Simulation summary

formula, space group, case, theory, computed E_g [eV], experimental value
SnPtS3Se, Cm, "sheet, 3 layers", HISS+SOC, 2.17, -
double perovskite CoNbO6Sr2, Fm-3m, -, hybrid DFT (HSE06), 3.71, -
orthorhombic AsSbSiZn, I2_12_12_1, -, hybrid DFT (HSE06), 1.06, -
Sr2LaRuO6, P-1, on the lattice of Ba2LaRuO6, hybrid DFT (HSE06), 2.28, -
triclinic PSe4Y, P-1, -, DFT-LDA, 1.18, -
tetragonal GeInRu3Si, I4/mmm, -, rev-vdW-DF2, 0.00, -
orthorhombic CuFePd3, Cmcm, -, DFT (r2SCAN), 0.00, -
orthorhombic NiPt2Rb2Se4, Fmmm, -, r2SCAN+rVV10, 0.74, -
orthorhombic CdKSnTe4Tl(010) surface, I222, d_slab = 12.6 Å, HISS, 2.27, -
rhombohedral Pb4Pd3, R-3m, -, optB88-vdW, 0.00, -
monoclinic LaNb3O9, C2/m, -, GW (G0W0 from r2SCAN), 3.38, LaNb3O9 (perovskite): band gap = 3.22 eV
orthorhombic arsenic (As), Imma, -, r2SCAN+D3(BJ), 0.00, As (grey amorphous): band gap = 1.2 eV (300 K)